HfTaN<sub>2</sub> (Pbcm), S in dilute solid solution | DFT (r2SCAN) | heat of solution of S on N's site 0.87 eV | heat of solution of S on N's site at saturation 3.18 eV | change of volume by one atom of S on N's site 10.4 Å³